* rhombohedral sodium metaborate [R3̄c]: r2SCAN meta-GGA density 2.54 g/cm³, energy above competing phases -27 meV/atom, cohesive energy 5.67 eV/atom [observed: density = 2.464 g/cm³ (hexagonal)]
* monoclinic Pt₃Ni₄Nb₂Ti [Cm]: r2SCAN meta-GGA density 12.63 g/cm³, cohesive energy 5.88 eV/atom, states at Fermi level 0.45 per eV per atom
* LiScSe2 [Cmme]: r2SCAN+rVV10 density 4.31 g/cm³, energy above competing phases 34 meV/atom, cohesive energy 4.61 eV/atom
* monoclinic TiNa₂S₃ [C2/m]: DFT (PBE) density 2.64 g/cm³, cohesive energy 4.06 eV/atom
* Mg2Sc3SbO9 [P3]: r2SCAN meta-GGA density 4.42 g/cm³, cohesive energy 6.00 eV/atom
* tetragonal titanium disilicide [I4/mmm]: r2SCAN meta-GGA density 4.09 g/cm³, energy above competing phases 230 meV/atom, cohesive energy 4.99 eV/atom, states at Fermi level 0.50 per eV per atom [observed: TiSi2 (Fddd): density = 4.12 g/cm³ (X-ray density)]
* rhombohedral ScRbSe₂ [R3̄m]: r2SCAN+rVV10 density 4.42 g/cm³, cohesive energy 4.48 eV/atom
* Y2NiMnO6 [P21/c]: r2SCAN+U density 5.93 g/cm³
* CsBrF6 [R-3]: r2SCAN+rVV10 density 3.99 g/cm³, energy above competing phases -76 meV/atom, cohesive energy 2.59 eV/atom
* HfSiO4 [I41/amd]: r2SCAN meta-GGA density 6.97 g/cm³, energy above competing phases -41 meV/atom, cohesive energy 7.19 eV/atom [observed: density = 6.976 g/cm³ (hafnon, X-ray)]
* CoO2 [P-3m1]: DFT (PBE) density 4.19 g/cm³, energy above competing phases 64 meV/atom, cohesive energy 4.62 eV/atom, states at Fermi level 0.64 per eV per atom
* orthorhombic TcZr₄B₂As [Amm2]: r2SCAN meta-GGA density 7.37 g/cm³, energy above competing phases 163 meV/atom, cohesive energy 6.27 eV/atom, states at Fermi level 0.27 per eV per atom
* trigonal CoSrTeO₆ [P312]: r2SCAN+U density 5.15 g/cm³, energy above competing phases 1 meV/atom
* orthorhombic Tl₄SmLi₃ [Pmma]: r2SCAN meta-GGA density 8.98 g/cm³, energy above competing phases 20 meV/atom, states at Fermi level 0.35 per eV per atom
* Heusler Pd2ZrAl [Fm-3m]: r2SCAN meta-GGA density 8.30 g/cm³, cohesive energy 5.20 eV/atom, states at Fermi level 0.64 per eV per atom
* monoclinic VLiNa₂O₄ [Pc]: r2SCAN+rVV10 density 2.72 g/cm³, energy above competing phases 0 meV/atom, cohesive energy 4.96 eV/atom
* zinc-blende gallium phosphide, (001) in-plane biaxial strain of -1.6%: DFT (PBEsol) density 4.237 g/cm³, mean distance to the nearest neighbour 2.341 Å, shortest distance from Ga to its first shell of neighbours 2.341 Å, longest distance from Ga to its first shell of neighbours 2.341 Å, strain normal to the (001) plane 1.445 % [observed: unstrained GaP (cubic, F-43m): density = 4.138 g/cm³ (300 K)]
* LiNi4CuSi2 [P4/mmm]: r2SCAN meta-GGA density 7.13 g/cm³, energy above competing phases 29 meV/atom, cohesive energy 4.59 eV/atom, states at Fermi level 0.53 per eV per atom
* orthorhombic ordered Sn₀.₂₅Si₀.₅Ge₀.₂₅ [Fmm2]: DFT (PBEsol) density 4.066 g/cm³, mean distance to the nearest neighbour 2.445 Å, lattice constant a 4.040 Å, lattice constant b 9.685 Å, lattice constant c 10.34 Å, mean distance from Si to its 4 nearest neighbours 2.452 Å
* fcc calcium: r2SCAN meta-GGA density 1.54 g/cm³, energy above competing phases 0 meV/atom [observed: density = 1.55 g/cm³ (fc cubic, 293 K)]
* KRu2P2 [I4/mmm]: r2SCAN+rVV10 density 5.12 g/cm³, cohesive energy 4.99 eV/atom, states at Fermi level 0.43 per eV per atom
* orthorhombic Zn₂OsC₆N₆ [Immm]: r2SCAN+rVV10 density 2.37 g/cm³, energy above competing phases 180 meV/atom, cohesive energy 5.71 eV/atom
* Cu3Ga2Al3 [R3m]: r2SCAN meta-GGA density 5.69 g/cm³, cohesive energy 3.68 eV/atom, states at Fermi level 0.20 per eV per atom
* La2SnS [R-3m]: DFT (PBE) density 5.84 g/cm³, energy above competing phases 105 meV/atom, cohesive energy 5.06 eV/atom, states at Fermi level 0.60 per eV per atom